Simulation summary

Within r²SCAN+rVV10, monoclinic CsCuTe3 (C2/c, #15) is found to have a volume of 35.0 Å³ per atom.
cubic Sr2TiOsO6 (Fm-3m, #225) was studied in PET-OMat-S (machine-learned potential), where its volume equals 12.5 Å³ per atom.